crystal; space group; case; functional; remark; result
CaSnAs2O8; C2/m; neutral Ca vacancy (V_Ca), 48 atoms per supercell, pure elements as reference; BLYP; doubtful: it includes the strain energy of another functional's geometry; defect formation energy 10.7 eV
Fr3VOF5; I4mm; -; r2SCAN + SOC; -; spin-only magnetisation 0.05 T
Ca2LaAg; P4mm; -; r2SCAN; -; formation energy per atom -0.1 eV atom⁻¹
Zr2FeCu; Fm-3m; -; r2SCAN; -; bandwidth of the spin-wave dispersion 254 meV
TaNbTe4; P1; -; r2SCAN+rVV10; -; "Drude plasma energy ħΩ_p 2.17 eV; root-mean-square Fermi velocity 3.71 ×10⁵ m/s; interconnect figure of merit ρλ 41.4 ×10⁻¹⁶ Ω m²; ħω_p,min 1.29 eV; maximum plasma energy ħω_p 3.20 eV; ρ × λ (best axis) 20.6 ×10⁻¹⁶ Ω m²"
Ca2VO3(AsO4); Cm; -; r2SCAN; signs depend on the cell's orientation; "electronic term of the EO tensor element r11 -2.81 pm/V; electronic term of the EO tensor element r13 0.90 pm/V; electronic term of the EO tensor element r51 0.95 pm/V; electronic term of the EO tensor element r62 0.04 pm/V; electronic term of the EO tensor element r42 -0.20 pm/V; electronic term of the EO tensor element r23 -0.20 pm/V"
Y6AsTe3S2; C2/m; -; r2SCAN+rVV10; -; "nearest-neighbour Y–S distance 2.76 Å; nearest-neighbour Y–As distance 2.80 Å; nearest-neighbour Y–Te distance 3.10 Å"
PbTa2O6; P4/mmm; +1.5% strain applied along the [001] axis; HSE06+BSE; -; refractive index n at 589 nm with electron-hole interaction 2.505